DFT results

Crystal	Space group	Functional	Remark	Result
AlBAs2	P-4m2	MACE-MPA-0 (machine-learned potential)	-	conventional cell volume (4 atoms) 74.20 Å³
Sr2HfRuO6	I4/m	AM05	-	unit-cell volume (20 atoms) 255.4 Å³
Sc3RhGa3Si2	P-62m	r²SCAN	-	unit cell volume (9 atoms) 150.8 Å³; volume per atom 16.76 Å³
MgAl2TiN4	Pmn21	r²SCAN	-	unit-cell volume (16 atoms) 181.4 Å³
TlGaAl3As5	Imm2	r2SCAN+rVV10	-	unit-cell volume 479.6 Å³; number of formula units Z 2
VCo2Si6	P-3m1	r²SCAN	-	unit cell volume (Z = 1) 120.8 Å³
Mg3Nb6O11	P-3m1	r2SCAN+rVV10	-	cell volume V (Z = 1) 235.0 Å³
V2Pt	I4/mmm	r²SCAN	-	volume of the conventional unit cell 83.70 Å³; number of atoms in the cell 6; volume per atom 13.95 Å³
MnSb	P63/mmc	r²SCAN	doubtful	conventional cell volume 86.77 Å³; number of atoms in the cell 4
TiTaO4	Cmmm	CHGNet 0.3.0 (machine-learned potential)	-	cell volume 137.8 Å³; number of formula units Z 2; volume per atom 11.48 Å³
InGa3P3As	P3m1	GGA-PBE	-	cell volume V 183.5 Å³; number of formula units Z 1
SrMnAs2	P4/nmm	r²SCAN	-	unit cell volume 185.3 Å³; number of atoms in the cell 8
BeZnP4	P212121	r2SCANh	-	volume of the unit cell 431.5 Å³; number of atoms in the cell 24
HgNpO4	Cmmm	r²SCAN	-	unit-cell volume 185.3 Å³; number of formula units Z 2
PbSn4S2Te3	I4mm	GGA-PBEsol	-	unit-cell volume (20 atoms) 580.5 Å³
Cu2SiTe2Se	Cmc21	r2SCAN+rVV10	-	cell volume V 571.0 Å³; number of atoms in the cell 24
Ti4Ir7Co	C2/m	GGA-PBEsol	-	cell volume (Z = 2) 361.7 Å³
KLi2VTe4	I-42m	r2SCAN+rVV10	-	conventional cell volume (Z = 2) 509.6 Å³
ReGa31Sb24As8	Cm	r2SCAN+rVV10	-	cell volume V 3433 Å³; number of formula units Z 2; volume per atom 26.82 Å³
rock-salt ScS	Fm-3m	r2SCAN+rVV10	-	cell volume 140.1 Å³; number of formula units Z 4
SrMgAl	Imm2	r²SCAN	-	cell volume V 344.3 Å³; number of formula units Z 4
KBaBiCl6	P31c	r2SCAN+rVV10	-	unit-cell volume 504.5 Å³; number of formula units Z 2
AuBSi	P63/mmc	DFT-LDA	-	unit-cell volume 80.97 Å³; number of atoms in the cell 6; volume per atom 13.50 Å³
La2MnIrN4	I41/acd	r²SCAN	-	unit cell volume 1843 Å³; number of formula units Z 16